Q: What does the study of a defect in HSE06 (with r2SCAN's lattice and size correction) give for an oxygen-site vacancy in TaSbO5 (space group P21/c)?
A: The distance of the anion vacancy's deepest level from a band edge, by HSE06 is 2.21 eV.